First-principles data

crystal, symmetry, system, theory, relative energy taking the R3m atomic ordering with 25% unlike-species pairs as zero [meV/atom]
B₅P₂AsSb₂, "R3m, No. 160", "R3m configuration, 12% heteroatomic pairs", DFT-PBEsol, 0.487